First-principles data

Q: What does r2SCAN, from the optical spectrum give for tetragonal ZnCuSe₂ in P4̄m2?
A: The intraband plasma frequency is 2.57 eV.

Task: estimate the r2SCAN, from the optical spectrum result for L12 GaFe₃.
Answer: intraband plasma frequency 3.69 eV